DFT results

Compound  Space group  Method  Result
WNi₈  I4/mmm, tetragonal  r2SCAN meta-GGA  cell volume V (Z = 2) 197.1 Å³
Ni₂PtZn  I4/mmm, tetragonal  r2SCAN meta-GGA  unit-cell volume 99.28 Å³; number of atoms in the cell 8
Ba₂Ni₂Ga₃Al  Cm, monoclinic  r2SCAN meta-GGA  unit cell volume 353.9 Å³; number of formula units Z 2; volume per atom 22.12 Å³
Ba₂STe  R3̄m, rhombohedral  r2SCAN meta-GGA  volume of the unit cell (hexagonal axes) 458.4 Å³; number of formula units Z 3
Sn₂PbS₂Se  Cmcm, orthorhombic  GGA-PBEsol  unit cell volume (Z = 4) 605.0 Å³; volume per atom 25.21 Å³
C₆H₂B₂Cl₂O₄  P1̄, triclinic  r2SCAN+D3(BJ)  cell volume V 204.7 Å³; number of formula units Z 1
Ge13C  Imm2  GGA-PBEsol  cell volume V (Z = 2) 587.5 Å³
LiPa₂PuS₄  P2/m, monoclinic  r2SCAN meta-GGA  unit-cell volume 167.8 Å³; number of formula units Z 1; volume per atom 20.98 Å³
IClF₂  Pnma, orthorhombic  r2SCAN+D4  unit cell volume (Z = 4) 371.8 Å³
K₂Pd₃Se₄  Fddd, orthorhombic  r2SCAN meta-GGA  cell volume V 1860 Å³; number of formula units Z 8
CoPdSn₆  R3̄, rhombohedral  GGA-PBEsol  conventional cell volume (hexagonal axes, Z = 3) 556.2 Å³
Zr₄N₅Te  P3̄m1, trigonal  r2SCAN meta-GGA  conventional cell volume 148.9 Å³; number of atoms in the cell 10
Zr4NiCu  P4/mcc  r2SCAN meta-GGA  conventional cell volume 224.0 Å³; number of atoms in the cell 12
TaTe₃  Cmcm, orthorhombic  rev-vdW-DF2  volume of the unit cell (Z = 4) 425.0 Å³
Ge₂SnSiO₈  Imm2, orthorhombic  rigid-ion Morse (force field)  cell volume 234.5 Å³; number of formula units Z 2; volume per atom 9.771 Å³
Hf₃S₅  P2₁, monoclinic  r2SCAN+rVV10  unit cell volume 661.4 Å³; number of atoms in the cell 32; volume per atom 20.67 Å³